{"formula": "OsB2 on Si(001)", "xc": "r2SCAN", "γ_int [J/m²]": 1.24}
{"formula": "film of Ti3Rh5 on 3C-SiC(001)", "xc": "r2SCAN", "γ_int [J/m²]": 1.51}
{"formula": "film of MoPt2Si3 on Ge(111)", "xc": "r2SCAN", "γ_int [J/m²]": 0.62}
{"formula": "Sc5Si3 on Si(110), with segregated S", "xc": "r2SCAN", "γ_int [J/m²]": -0.13}
{"formula": "film of MnSi on ZnO(0001)", "xc": "r2SCAN", "γ_int [J/m²]": 1.89}
{"formula": "film of ScRh3 on InAs(001)", "xc": "r2SCAN", "γ_int [J/m²]": 0.01}
{"formula": "film of MoRh3 on diamond(111)", "xc": "r2SCAN", "γ_int [J/m²]": 3.93}
{"formula": "film of Er5Si3 on α-Ga2O3(0001)", "xc": "r2SCAN", "γ_int [J/m²]": -4.49}
{"formula": "film of YGa6 on β-Ga2O3(100)", "xc": "r2SCAN", "γ_int [J/m²]": -1.46}
{"formula": "film of V2H on ZnO(10-10)", "xc": "r2SCAN", "γ_int [J/m²]": -0.07}
{"formula": "film of LaC2 on AlGaN2(000-1)", "xc": "r2SCAN", "γ_int [J/m²]": 0.45}
{"formula": "film of TaB on InP(001)", "xc": "r2SCAN", "γ_int [J/m²]": 1.37}